Formula & Symmetry & Theory & Result \\
\hline
zirconium titanate & Pmmm & DFT (PBEsol) & cell volume (12 atoms) 138.6 Å³ \\
RuCo5Cu2 & P-6m2 & MACE-MPA-0 (machine-learned potential) & unit cell volume 93.34 Å³; number of atoms in the cell 8 \\
Au4Pb2P3Sb & Cm & DFT (PBEsol) & unit cell volume 455.4 Å³; number of atoms in the cell 20 \\
CeLuNp2O6 & R3 & r2SCAN meta-GGA & conventional cell volume (hexagonal axes, Z = 3) 471.6 Å³; volume per atom 15.72 Å³ \\
C6H20N3O8P & P2_1 & r2SCAN+rVV10 & cell volume V 619.4 Å³; number of formula units Z 2 \\
B2 titanium nickelide & Pm-3m & EAM (force field) & volume of the conventional unit cell (2 atoms) 28.30 Å³; volume per atom 14.15 Å³ \\
Ga2NP & R3m & r2SCAN meta-GGA & unit cell volume (hexagonal axes, Z = 3) 187.9 Å³ \\
Mg2HfVO6 & P1 & r2SCAN+U & conventional cell volume (10 atoms) 106.3 Å³ \\
PNS & Cc & r2SCAN+rVV10 & unit cell volume 198.8 Å³; number of atoms in the cell 12 \\
Rb3BeCl5 & I4/mcm & r2SCAN+rVV10 & conventional cell volume (36 atoms) 1001 Å³ \\
LaNi2GaSi & I4mm & r2SCAN meta-GGA & volume of the unit cell 170.1 Å³; number of atoms in the cell 10 \\
Pb3SeTe2 & C2/c & DFT (PBEsol) & unit cell volume (Z = 4) 761.7 Å³; volume per atom 31.74 Å³ \\